| formula | symmetry | method | net magnetisation [μB per formula unit] |
|---|---|---|---|
| Ag2MgGeSe4 | I-42m | HSE06 | 0.00 |